Simulation summary

DFT-HSE06 gives CuGaSe<sub>4</sub>Si (space group I-4) a unit cell volume (Z = 2) of 322.3 Å³ and a volume per atom of 23.02 Å³.
GFN1-xTB (tight binding) predicts that W3MoSe8 (space group P-6m2) has a unit cell volume of 228.4 Å³ and a number of atoms in the cell of 12.
DFT-PBEsol predicts that MoCr (space group Pm-3m) has a unit cell volume of 26.56 Å³ and a number of formula units Z of 1.
DFT-PBEsol predicts that MgO<sub>3</sub>Zn<sub>2</sub> (space group Cm) has a unit cell volume (Z = 4) of 284.6 Å³.
DFT-r2SCAN predicts that AlAs<sub>3</sub>Ga<sub>5</sub>Sb<sub>3</sub> (space group P3m1) has a unit cell volume of 311.1 Å³ and a number of formula units Z of 1.
TM predicts that Ca<sub>3</sub>GeNi<sub>7</sub>Si (space group R3m) has a unit cell volume (hexagonal axes, Z = 3) of 527.1 Å³ and a volume per atom of 14.64 Å³.
DFT-PBEsol predicts that BiO<sub>2</sub>S<sub>2</sub>Sb (space group Cmcm) has a unit cell volume of 429.0 Å³ and a number of formula units Z of 4.
DFT-HSE06 predicts that As<sub>2</sub>AuBa<sub>2</sub>Li (space group P-6m2) has a unit cell volume (Z = 1) of 163.6 Å³ and a volume per atom of 27.27 Å³.
DFT-r2SCAN predicts that As<sub>2</sub>Be<sub>2</sub>CdGe<sub>5</sub>Te<sub>2</sub> (space group P-4m2) has a unit cell volume (12 atoms) of 282.1 Å³.
DFT-PBEsol gives Ba<sub>4</sub>Bi<sub>2</sub>MgN<sub>2</sub>Sr (space group Cmmm) a unit cell volume of 590.6 Å³ and a number of formula units Z of 2.
DFT-r2SCAN gives Ag<sub>3</sub>TiZr<sub>2</sub> (space group P4/mmm) a unit cell volume of 112.4 Å³ and a number of atoms in the cell of 6.
SevenNet-0 (machine-learned potential) gives Hf3ZrO8 (space group P1) a unit cell volume of 141.3 Å³, a number of formula units Z of 1 and a volume per atom of 11.77 Å³.
DFT-r2SCAN predicts that Cu<sub>2</sub>GaSSe<sub>2</sub> (space group Cc) has a unit cell volume (24 atoms) of 484.6 Å³.
PW91 gives InP a unit cell volume of 209.9 Å³, a number of atoms in the cell of 8 and a volume per atom of 26.24 Å³.
DFT-r2SCAN gives CaPd3 (space group Pm-3m) a unit cell volume of 68.32 Å³ and a number of formula units Z of 1.
DFT-r2SCAN predicts that As<sub>2</sub>AuI<sub>8</sub>Li (space group P2) has a unit cell volume of 452.0 Å³ and a number of atoms in the cell of 12.